formula	symmetry	method	result
UHf3C4	R-3m	r²SCAN	elongation of the crystal's equilibrium form 1.01; flatness of the equilibrium crystal shape 1; weighted surface energy γ̄ (Wulff shape) 1.67 J/m²; formation energy of a 5 nm nanoparticle -0.664 eV per atom; sphericity of the equilibrium crystal shape 0.81
MgAl2SiN4	I-42m	r²SCAN	elongation of the crystal's equilibrium form 1; flatness of the equilibrium crystal shape 1.01; surface area fraction of the dominant form on the equilibrium crystal shape 63 %; weighted surface energy γ̄ (Wulff shape) 2.40 J/m²; formation energy of a 5 nm nanoparticle -1.249 eV per atom; sphericity of the equilibrium crystal shape 0.90
Co2BeB2	P4/mbm	r²SCAN	elongation of the crystal's equilibrium form 1; flatness of the equilibrium crystal shape 1.3; weighted surface energy γ̄ (Wulff shape) 1.95 J/m²; formation energy of a 5 nm nanoparticle -0.148 eV per atom; sphericity of the equilibrium crystal shape 0.88
MgTa2Ru3	P4/mmm	r²SCAN	elongation of the crystal's equilibrium form 1; flatness of the equilibrium crystal shape 1.34; surface area fraction of the dominant form on the equilibrium crystal shape 26 %; weighted surface energy γ̄ (Wulff shape) 2.40 J/m²; formation energy of a 5 nm nanoparticle -0.179 eV per atom; sphericity of the equilibrium crystal shape 0.93